Calculated properties

aluminum orthoarsenate (space group I4_1md), temperature: 300
functional: Boltzmann equation in PET-MAD, on a structure that the potential relaxed and DFT didn't
off-diagonal fraction κOD/κL at 300 K (phonon Boltzmann transport, MLFF): 2.11 %
MLIP-BTE ratio of four-phonon to total scattering for heat-conducting modes at T = 300 K: 2.8 %
phonon mean free path at which the normalized cumulative κL reaches 0.5 (BTE with an MLFF, T = 300 K): 67.6 nm
MLIP lattice thermal conductivity in the a direction at 300 K from the phonon BTE: 24.36 W/m-K
κL along b at 300 K (BTE, MLIP): 24.36 W/m-K
lattice thermal conductivity along [001] at 300 K obtained by solving the BTE with MLIP force constants: 31.12 W/m-K

Pt4Cu2AgB3S10 (space group P222_1), temperature: 300
functional: Boltzmann equation in PET-MAD, on a structure that the potential relaxed and DFT didn't
off-diagonal fraction κOD/κL at 300 K (phonon Boltzmann transport, MLFF): 3.74 %
MLIP-BTE ratio of four-phonon to total scattering for heat-conducting modes at T = 300 K: 8.4 %
phonon mean free path at which the normalized cumulative κL reaches 0.5 (BTE with an MLFF, T = 300 K): 102.0 nm
MLIP lattice thermal conductivity in the a direction at 300 K from the phonon BTE: 10.32 W/m-K
κL along b at 300 K (BTE, MLIP): 4.26 W/m-K
lattice thermal conductivity along [001] at 300 K obtained by solving the BTE with MLIP force constants: 10.85 W/m-K

AgSbTe2 (space group P-421m), temperature: 300
functional: Boltzmann equation in PET-MAD, on a structure that the potential relaxed and DFT didn't
off-diagonal fraction κOD/κL at 300 K (phonon Boltzmann transport, MLFF): 18.54 %
MLIP-BTE ratio of four-phonon to total scattering for heat-conducting modes at T = 300 K: 11.5 %
phonon mean free path at which the normalized cumulative κL reaches 0.5 (BTE with an MLFF, T = 300 K): 14.3 nm
MLIP lattice thermal conductivity in the a direction at 300 K from the phonon BTE: 1.04 W/m-K
κL along b at 300 K (BTE, MLIP): 1.04 W/m-K
lattice thermal conductivity along [001] at 300 K obtained by solving the BTE with MLIP force constants: 0.44 W/m-K
expt.: AgSbTe2 (Fm-3m): thermal conductivity = 0.6 W/(m K) (lattice part, p-type)

CsKLiBiO3 (space group P21/m), temperature: 300
functional: Boltzmann equation in PET-MAD, on a structure that the potential relaxed and DFT didn't
off-diagonal fraction κOD/κL at 300 K (phonon Boltzmann transport, MLFF): 14.00 %
MLIP-BTE ratio of four-phonon to total scattering for heat-conducting modes at T = 300 K: 14.0 %
phonon mean free path at which the normalized cumulative κL reaches 0.5 (BTE with an MLFF, T = 300 K): 10.0 nm
MLIP lattice thermal conductivity in the a direction at 300 K from the phonon BTE: 1.15 W/m-K
κL along b at 300 K (BTE, MLIP): 1.38 W/m-K
lattice thermal conductivity along [001] at 300 K obtained by solving the BTE with MLIP force constants: 0.96 W/m-K

VLiO2 (space group R-3m), temperature: 300
functional: Boltzmann equation in PET-OMat, on a structure that the potential relaxed and DFT didn't
off-diagonal fraction κOD/κL at 300 K (phonon Boltzmann transport, MLFF): 8.96 %
MLIP-BTE ratio of four-phonon to total scattering for heat-conducting modes at T = 300 K: 23.0 %
phonon mean free path at which the normalized cumulative κL reaches 0.5 (BTE with an MLFF, T = 300 K): 6.7 nm
MLIP lattice thermal conductivity in the a direction at 300 K from the phonon BTE: 6.81 W/m-K
κL along b at 300 K (BTE, MLIP): 6.81 W/m-K
lattice thermal conductivity along [001] at 300 K obtained by solving the BTE with MLIP force constants: 3.19 W/m-K

Rh2CaO4 (space group P4_122), temperature: 300
functional: Boltzmann equation in PET-MAD, on a structure that the potential relaxed and DFT didn't
off-diagonal fraction κOD/κL at 300 K (phonon Boltzmann transport, MLFF): 2.67 %
MLIP-BTE ratio of four-phonon to total scattering for heat-conducting modes at T = 300 K: 2.7 %
phonon mean free path at which the normalized cumulative κL reaches 0.5 (BTE with an MLFF, T = 300 K): 61.1 nm
MLIP lattice thermal conductivity in the a direction at 300 K from the phonon BTE: 13.47 W/m-K
κL along b at 300 K (BTE, MLIP): 13.47 W/m-K
lattice thermal conductivity along [001] at 300 K obtained by solving the BTE with MLIP force constants: 15.80 W/m-K

BeLi2GeSe4 (space group I-4), temperature: 300
functional: Boltzmann equation in PET-MAD, on a structure that the potential relaxed and DFT didn't
off-diagonal fraction κOD/κL at 300 K (phonon Boltzmann transport, MLFF): 0.67 %
MLIP-BTE ratio of four-phonon to total scattering for heat-conducting modes at T = 300 K: 10.0 %
phonon mean free path at which the normalized cumulative κL reaches 0.5 (BTE with an MLFF, T = 300 K): 123.3 nm
MLIP lattice thermal conductivity in the a direction at 300 K from the phonon BTE: 9.03 W/m-K
κL along b at 300 K (BTE, MLIP): 9.03 W/m-K
lattice thermal conductivity along [001] at 300 K obtained by solving the BTE with MLIP force constants: 10.71 W/m-K

Ba2GaTaO6 (space group Fm-3m), temperature: 300
functional: Boltzmann equation in PET-MAD, on a structure that the potential relaxed and DFT didn't
off-diagonal fraction κOD/κL at 300 K (phonon Boltzmann transport, MLFF): 4.37 %
MLIP-BTE ratio of four-phonon to total scattering for heat-conducting modes at T = 300 K: 4.9 %
phonon mean free path at which the normalized cumulative κL reaches 0.5 (BTE with an MLFF, T = 300 K): 31.0 nm
MLIP lattice thermal conductivity in the a direction at 300 K from the phonon BTE: 9.58 W/m-K
κL along b at 300 K (BTE, MLIP): 9.58 W/m-K
lattice thermal conductivity along [001] at 300 K obtained by solving the BTE with MLIP force constants: 9.58 W/m-K